r2SCAN meta-GGA run on Ba2Ni2Ge2N (C2/m) finished: G = 23.8 GPa, Young's modulus (Y) = 62.6 GPa, Poisson's ratio (μ) = 0.31, D_calc = 6.06 g cm⁻³, K = 54.4 GPa, universal anisotropy index (5G_V/GR + KV/KR − 6) = 0.66
r2SCAN meta-GGA run on Ca₂MgNi₃Ge₄ (P4̄m2, No. 115) finished: G = 42.0 GPa, Young's modulus (Y) = 109 GPa, Poisson's ratio (μ) = 0.30, D_calc = 5.49 g cm⁻³, K = 90.6 GPa, universal anisotropy index (5G_V/GR + KV/KR − 6) = 0.24
r2SCAN+rVV10 run on Mo₂Te₃Se (P6̄m2, No. 187) finished: G = 31 GPa, Young's modulus (Y) = 75 GPa
r2SCAN meta-GGA run on SrAg₂F₄ (I4/mmm, No. 139) finished: G = 12 GPa, Young's modulus (Y) = 35 GPa
r2SCAN meta-GGA run on Zr₂Ga₃ (Fdd2, No. 43) finished: G = 74.7 GPa, Young's modulus (Y) = 186 GPa, Poisson's ratio (μ) = 0.25, D_calc = 7.25 g cm⁻³, K = 122 GPa, universal anisotropy index (5G_V/GR + KV/KR − 6) = 0.07
r2SCAN meta-GGA run on SrRu(BO₃)₂ (R3̄, No. 148) finished: G = 46.2 GPa, Young's modulus (Y) = 123 GPa, Poisson's ratio (μ) = 0.33, D_calc = 4.43 g cm⁻³, K = 114 GPa, universal anisotropy index (5G_V/GR + KV/KR − 6) = 2.4
r2SCAN meta-GGA run on V₃Ru₂ (P4/mmm, No. 123) finished: G = 97.8 GPa, Young's modulus (Y) = 259 GPa, Poisson's ratio (μ) = 0.32, D_calc = 8.86 g cm⁻³, K = 247 GPa, universal anisotropy index (5G_V/GR + KV/KR − 6) = 0.04
r2SCAN+rVV10 run on La₂Bi₇O₁₄ (P1, No. 1) finished: G = 20.2 GPa, Young's modulus (Y) = 52.5 GPa, Poisson's ratio (μ) = 0.30, D_calc = 8.23 g cm⁻³, K = 39.4 GPa, universal anisotropy index (5G_V/GR + KV/KR − 6) = 2.3
r2SCAN+rVV10 run on BaSr3SnS5 (P1) finished: G = 28 GPa, Young's modulus (Y) = 69 GPa
DFT-LDA run on LaSbTe (P4/nmm) finished: G = 33 GPa, Young's modulus (Y) = 85 GPa
r2SCAN+U run on Fe₂TiO₄ (C2/c, No. 15) finished: G = 51.3 GPa, Young's modulus (Y) = 139 GPa, Poisson's ratio (μ) = 0.36, D_calc = 4.74 g cm⁻³, K = 159 GPa, universal anisotropy index (5G_V/GR + KV/KR − 6) = 1.1 [experimental value: Fe2TiO4 (spinel, Fd-3m): bulk modulus 147 GPa; Fe2TiO4 (ulvöspinel, Fd-3m): density 4.78 g/cm³]
r2SCAN meta-GGA run on Zr₆FeGa₂ (P6̄2m, No. 189) finished: G = 50 GPa, Young's modulus (Y) = 130 GPa
r2SCAN meta-GGA run on monoclinic Cu₂SiS₃ finished: G = 39.5 GPa, Young's modulus (Y) = 103 GPa, Poisson's ratio (μ) = 0.31, D_calc = 3.99 g cm⁻³, K = 88.6 GPa, universal anisotropy index (5G_V/GR + KV/KR − 6) = 0.72 [experimental value: density 3.63 g/cm³ (low-temperature)]
r2SCAN meta-GGA run on Ti₂B₂O₇ (C2/m, No. 12) finished: G = 122 GPa, Young's modulus (Y) = 313 GPa
r2SCAN meta-GGA run on MgHfRh2 (Fm-3m) finished: G = 79.9 GPa, Young's modulus (Y) = 208 GPa, Poisson's ratio (μ) = 0.30, D_calc = 10.7 g cm⁻³, K = 172 GPa, universal anisotropy index (5G_V/GR + KV/KR − 6) = 0.00
r2SCAN meta-GGA run on Ni4IrPt3 (C2/m) finished: G = 106 GPa, Young's modulus (Y) = 278 GPa, Poisson's ratio (μ) = 0.31, D_calc = 16.2 g cm⁻³, K = 242 GPa, universal anisotropy index (5G_V/GR + KV/KR − 6) = 0.52